GeK2MgSe4 in I-42m, tetragonal (+3.6% (110) biaxial strain) was studied in r2SCAN, where its lowest ω_opt(Γ) (< 0 if imaginary) equals 71.68 1/cm, its mean electronic dielectric constant ε∞ equals 4.571 and its isotropically averaged refractive index n(λ → ∞) equals 2.138.
Cs8SSeTe2 in P2/m, monoclinic was studied in PET-OMat-S (machine-learned potential), where its lowest ω_opt(Γ) (< 0 if imaginary) equals 25.42 1/cm.
Within PBEsol, Ni4Sn5Ge3 (nickel tin germanide) in P-43m, cubic ([001] axis strained by +2.4%, remaining dimensions unchanged) is found to have a lowest ω_opt(Γ) (< 0 if imaginary) of 52.83 1/cm.
the Ti-Ru-Rh-Al compound TiRu2RhAl2 in Cmmm, orthorhombic ([010] axis strained by +2.4%, remaining dimensions unchanged) was studied in MACE-MPA-0 (machine-learned potential), where its lowest ω_opt(Γ) (< 0 if imaginary) equals 127.4 1/cm.